DFT results

crystal & space group & case & method & result \\
\hline
Li3Ir & Fm-3m & - & optB86b-vdW & density ρ 6.77 g/cm3; N(E$_F$) 0.182 per eV per atom \\
Cl1 Cr1 O4 Sr2 & Pbcm & - & HSE06 & highest Cr on-site moment magnitude within atom-centered spheres 0.77 μB \\
KZn4SbO7 & P63mc & at 300 K & r²SCAN & wavenumber below which vibrational modes carry 50% of the heat current 67 cm⁻¹; wavenumber below which vibrational modes carry 90% of the heat current 147 cm⁻¹ \\
Cs3ScF6 & P21/c & - & r²SCAN & effective electron mass at 10° to the ab-plane normal 0.47 m0; electron effective mass along [010] 0.49 m0; m$_e$* at 10° from a 0.52 m0 \\
Cs3Na2Sb4 & C2/m & - & r²SCAN+rVV10 & first-neighbor distance r(Sb–Sb) 2.80 angstrom; minimum Na–Sb interatomic distance 3.17 angstrom; minimum Cs–Sb interatomic distance 3.79 angstrom \\
Pd3 Ti2 & Cmcm & - & PBEsol & magnetization M 0.00 Bohr magnetons per atom \\
Al20 La1 Ti2 & Fd$\bar{3}$m & V$_{\mathrm{La}}^{×}$, La-rich conditions & r²SCAN & defect formation enthalpy ΔH$_f$ 3.12 eV \\
Ba1 Sr3 Te4 & Pm$\bar{3}$m & T/K = 600 & r²SCAN+rVV10 & force from third-order IFCs as % of that from second-order IFCs at classical thermal displacements 27; 4ph percentage of the scattering rate of heat-carrying modes 22; wave-like tunneling share of κ$_L$ in percent 8 \\